DFT results

Calculations on tetragonal CdZnS$_2$ (P$\bar{4}$m2, #115) with r2SCAN yield an ab-plane effective electron mass of 0.18 m_e and a c-axis electron effective mass of 0.19 m_e.